r²SCAN gives Ca2RhO4 [Cmce, orthorhombic] a unit cell volume of 346.1 Å³, a number of atoms in the cell of 28 and a volume per atom of 12.36 Å³.
r²SCAN gives Zr2Pt9Cu [P4/mmm, tetragonal] a conventional cell volume of 187.9 Å³ and a number of atoms in the cell of 12.